Ba4Pt2Ag5 [P2/m] | DFT (r2SCAN) | product of resistivity and electron mean free path along the least favourable axis: 43.3 ×10⁻¹⁶ Ω m²
(10-10) GdAl2Si2 surface [P-3m1], top layer half a layer of Gd, then AlSi | DFT (r2SCAN) | change in distance of the outermost Gd atoms from the slab midplane on relaxation: -0.29 Å
PtCu2Al4 [Cmmm] | PET-OMAD-S (machine-learned potential) | G_Hill: 55.28 GPa | E_VRH: 144.3 GPa | ν_VRH: 0.305 | vL (polycrystal): 5.292 km s⁻¹ | shear sound speed (polycrystalline): 2.804 km s⁻¹ | θD from the mean sound velocity: 382.5 K
ErVO4 [I41/amd] | DFT (r2SCAN) | conduction-band effective mass parallel to the ab plane: 1.4 mₑ | me*[001]: 1.0 mₑ
Mo2Mn3Fe [P6_3/mmc] | DFT (r2SCAN) | 4d-projected local density of states at the Fermi level per eV per molybdenum atom: 0.68 | 3d-projected local density of states at the Fermi level per eV per manganese atom: 0.70 | 3d-projected local density of states at the Fermi level per eV per iron atom: 0.64
Ti2InGa [P4/mmm] | DFT (r2SCAN) | electron occupation of the 3d subshell per titanium atom: 2.9 | normalized first moment of the occupied Ti 3d projected density of states about EF: -1.32 eV | electron occupation of the 5s subshell per indium atom: 1.1 | normalized first moment of the occupied In 5s projected density of states about EF: -6.42 eV | electron occupation of the 5p subshell per indium atom: 2.4 | normalized first moment of the occupied In 5p projected density of states about EF: -3.29 eV
Sc4MgRuGa2 [R-3m] | DFT (r2SCAN) | nearest-neighbour bond length d(Sc–Ru): 2.66 Å | nearest-neighbour bond length d(Sc–Ga): 2.79 Å | nearest-neighbour bond length d(Sc–Mg): 2.99 Å
HfPtAgCu [I-4m2], constrained to the HfPtPdCu lattice | DFT (PBEsol) | calculated energy gap: 0.00 eV
Pr3ReO8 [P21/c] | hybrid DFT (HSE06) (remark: 4f levels left out) | calculated energy gap: 3.09 eV
YPt2Zn2 [P2_1/m] | DFT (r2SCAN) | product of resistivity and electron mean free path along the least favourable axis: 26.5 ×10⁻¹⁶ Ω m²
C16H18 [C2/c] | r2SCAN + spin-orbit coupling | valence-band spin splitting: 0.00 meV | valence-band spin-splitting coefficient α: 0.00 eV Å | spin splitting ΔCB: 0.00 meV | spin-splitting coefficient α for conduction electrons: 0.00 eV Å
NbPd6Au [P4/mmm] | DFT (r2SCAN) | σ_abs/V for a small spherical nanoparticle in water at λ = 400–700 nm: 9.7 μm²/μm³ | σ_abs/V for a small spherical nanoparticle in water at λ = 700–1350 nm: 2.7 μm²/μm³